Simulation summary

V₃Pd₇ (No. 12) was studied in r2SCAN meta-GGA, where its energy above hull equals 23 meV/atom, its cohesive energy equals 4.55 eV/atom, its states at Fermi level equals 0.78 per eV per atom, its unenhanced Sommerfeld coefficient equals 18.5 mJ/(mol K²) and its density equals 10.2 g/cm³.
SrRhC₂ (No. 76) was studied in r2SCAN meta-GGA, where its energy above hull equals 53 meV/atom, its cohesive energy equals 5.76 eV/atom, its states at Fermi level equals 0.32 per eV per atom, its unenhanced Sommerfeld coefficient equals 3.00 mJ/(mol K²) and its density equals 5.79 g/cm³.
YMoN₂ (No. 62) was studied in r2SCAN meta-GGA, where its energy above hull equals 0.0 meV/atom, its cohesive energy equals 6.14 eV/atom, its states at Fermi level equals 0.08 per eV per atom, its unenhanced Sommerfeld coefficient equals 0.72 mJ/(mol K²) and its density equals 7.37 g/cm³.
Within r2SCAN meta-GGA, CuMgCr₄Se₈ (No. 216) is found to have an energy above hull of 16 meV/atom, a cohesive energy of 3.70 eV/atom, a states at Fermi level of 0.38 per eV per atom, an unenhanced Sommerfeld coefficient of 12.5 mJ/(mol K²) and a density of 5.24 g/cm³.
Within PBEsol+DMFT, PdPtGeSi (No. 26) is found to have an electronic heat capacity coefficient γ of 2.336 mJ/(mol K²).
TiFeCoSi (No. 216) (+1.5% equibiaxial strain in (001)) was studied in PBEsol+DMFT, where its electronic heat capacity coefficient γ equals 22.340 mJ/(mol K²).
Hf₂VMn₃ (No. 194) (double counting: fixed, bands: pbesol, kelvin: 600) was studied in PBEsol+DMFT at 600 K with a fixed double counting, where its magnetic ions' share of the states at the poorer edge of the gap by DMFT, taken as 0 if there is no gap or a wide band sets it equals 0.00 % and its electronic heat capacity coefficient by DMFT equals 37.8 mJ/(mol K²).
Ga3Ge (Fm-3m) was studied in r2SCAN meta-GGA, where its energy above hull equals 270 meV/atom, its cohesive energy equals 2.83 eV/atom, its states at Fermi level equals 0.43 per eV per atom, its unenhanced Sommerfeld coefficient equals 4.08 mJ/(mol K²) and its density equals 6.38 g/cm³.